According to phonons alone in r2SCAN, at 300 K, monoclinic N2 O3 Zr8 (C2/m, No. 12) has a mean free path of electrons at 300 K in r2SCAN, with any correction for spin-orbit coupling of 3.8 nm and a phonon-limited resistivity at 300 K of 115.91 μΩ cm. According to the Boltzmann equation for a metal (on r2SCAN's electron-phonon coupling, with PBEsol's spin-orbit correction), Sc5SiTe5 (C2/m) has a mean free path of electrons at 300 K in r2SCAN, with any correction for spin-orbit coupling of 10.0 nm, a phonon-limited resistivity at 300 K of 38.49 μΩ cm, a resistivity at 300 K of a square wire 8 nm wide in r2SCAN, with any correction for spin-orbit coupling of 55.7 μΩ cm, a Drude lifetime of the electrons at 300 K in r2SCAN, with any correction for spin-orbit coupling of 20.3 fs, a ratio of the highest to the lowest resistivity by direction in r2SCAN, with any correction for spin-orbit coupling of 1.24 and a phonon-limited resistivity at 300 K along the best direction in r2SCAN, with any correction for spin-orbit coupling of 34.52 μΩ cm. According to the Boltzmann equation for a metal (on r2SCAN's electron-phonon coupling, with PBEsol's spin-orbit correction), tetragonal Al1 Ir2 Nb1 (P4/mmm, No. 123) has a mean free path of electrons at 300 K in r2SCAN, with any correction for spin-orbit coupling of 13.5 nm, a phonon-limited resistivity at 300 K in r2SCAN, with any correction for spin-orbit coupling of 10.93 μΩ cm, a resistivity at 300 K of a square wire 8 nm wide in r2SCAN, with any correction for spin-orbit coupling of 19.4 μΩ cm, a Drude lifetime of the electrons at 300 K of 10.91 fs, a ratio of the highest to the lowest resistivity by direction in r2SCAN, with any correction for spin-orbit coupling of 1.21 and a phonon-limited resistivity at 300 K along the best direction in r2SCAN, with any correction for spin-orbit coupling of 9.65 μΩ cm. According to phonons alone in r2SCAN, at 300 K, orthorhombic N1 Zr4 (Cmce, No. 64) has a mean free path of electrons at 300 K in r2SCAN, with any correction for spin-orbit coupling of 5.8 nm and a phonon-limited resistivity at 300 K of 52.21 μΩ cm.